Computed values

At the MACE-MPA-0 (machine-learned potential) level, TiW2NbO8 (Pmmm) (remark: doubtful: it relaxed to a cell whose proportions differ from the given one's by over 8%) shows a unit cell volume (Z = 1) of 145.0 Å³.